[PBEsol] Ca₆S₂Se₃ in C2/m: lowest optical phonon frequency at Γ (imaginary shown as negative) = 106.0 cm⁻¹